Calculated properties

1. Ba₅Se₄Te (Immm): PET-OMat-S+D3(BJ) (machine-learned potential) volume per atom 37.4 Å3/atom
2. LaCoPtSi₂ (P4/nmm), no spin: LDA volume per atom 16.4 Å3/atom